Simulation summary

Task: estimate the r²SCAN+rVV10 result for a (010) slab of CuAlTe2 in Pmc21.
Answer: surface semilocal ionisation energy 4.66 eV and surface semilocal electron affinity 3.43 eV

Task: estimate the r²SCAN+rVV10 result for the (100) surface of Cu2BeSnS4 in I-4.
Answer: surface semilocal ionisation energy 5.19 eV and surface semilocal electron affinity 4.28 eV